Calculated properties

With r²SCAN+rVV10 with HSE06 band edges, we obtain for a substitutional F impurity at the Se site (FSe) in NaDySe2 in R-3m, rhombohedral (at the chemical potential limit most favorable to the defect) a formation energy in the +1 charge state with the Fermi level at the valence band maximum of -1.36 eV and a formation energy in the 0 charge state with the Fermi level at the valence band maximum of 1.22 eV.

Calculations on a substitutional Li impurity at the Zn site (LiZn) in SrZn2(AsO4)2 in P2_1/c, monoclinic (lattice site 4e (0.43, 0.07, 0.72), growth environment where the defect forms most readily) with r²SCAN with HSE06 band edges (remark: further charges may be stable) yield a formation energy in the +1 charge state with the Fermi level at the valence band maximum of 1.47 eV, a formation energy in the 0 charge state with the Fermi level at the valence band maximum of 1.58 eV and a formation energy in the -1 charge state with the Fermi level at the valence band maximum of 3.43 eV.

Calculations on a substitutional Ba impurity at the K site (BaK) in potassium metatitanate in Cmcm, orthorhombic (at the chemical potential limit most favorable to the defect) with r²SCAN with HSE06 band edges (remark: further charges may be stable) yield a formation energy in the +1 charge state with the Fermi level at the valence band maximum of -3.50 eV.

With r²SCAN with HSE06 band edges, we obtain for the O vacancy (VO) in Lu3B5O12 in Pmna, orthorhombic (4h site at (0, 0.24, 0.07), under the most favorable growth conditions for the defect) (remark: further charges may be stable) a formation energy in the +2 charge state with the Fermi level at the valence band maximum of -5.42 eV, a formation energy in the +1 charge state with the Fermi level at the valence band maximum of -1.19 eV and a formation energy in the 0 charge state with the Fermi level at the valence band maximum of 2.99 eV.

With r²SCAN with HSE06 band edges, we obtain for interstitial Li (Li_i) in NaCl-type strontium oxide (at the chemical potential limit most favorable to the defect) a formation energy in the +1 charge state with the Fermi level at the valence band maximum of -2.06 eV and a formation energy in the 0 charge state with the Fermi level at the valence band maximum of 2.71 eV.

With r²SCAN+rVV10 with HSE06 band edges, we obtain for an As antisite on the Sn site (AsSn) in chalcopyrite cadmium tin arsenide (at the chemical potential limit most favorable to the defect) a formation energy in the +1 charge state with the Fermi level at the valence band maximum of 0.50 eV and a formation energy in the 0 charge state with the Fermi level at the valence band maximum of 0.77 eV.

With r²SCAN+rVV10 with HSE06 band edges, we obtain for Mo on Te's site in 3R-MoTe2 in R3m (site 3a at 0 0 0.42, in the growth that favours it most) (remark: further charges may be stable) a formation energy in the +2 charge state with the Fermi level at the valence band maximum of 3.35 eV, a formation energy in the +1 charge state with the Fermi level at the valence band maximum of 3.55 eV, a formation energy in the 0 charge state with the Fermi level at the valence band maximum of 3.92 eV and a formation energy in the -1 charge state with the Fermi level at the valence band maximum of 4.68 eV.

With r²SCAN+rVV10 with HSE06 band edges, we obtain for the Te vacancy (VTe) in Hg3TeS2 in Cc, monoclinic (at the chemical potential limit most favorable to the defect) (remark: further charges may be stable) a formation energy in the +2 charge state with the Fermi level at the valence band maximum of 0.08 eV, a formation energy in the +1 charge state with the Fermi level at the valence band maximum of 0.19 eV and a formation energy in the 0 charge state with the Fermi level at the valence band maximum of 0.31 eV.